First-principles data

crystal, space group, functional, total magnetic moment [μB per formula unit]
Ba3Ag2Au3 intermetallic, P-62m, r2SCAN+rVV10, 0.00